First-principles data

compound, space group, theory, result
triclinic La₂TiWS₆, P1, r2SCAN+rVV10, cell volume V 1672 Å³; number of formula units Z 8
413 MAX phase Ti₄AlN₃, -, HISS, cell volume V (16 atoms) 175.7 Å³
A15 W3Si, Pm-3n, PET-OMat-S (machine-learned potential), cell volume V (Z = 2) 121.1 Å³
CsPbI2Br, Pnma, MS2, cell volume V 906.8 Å³; number of formula units Z 4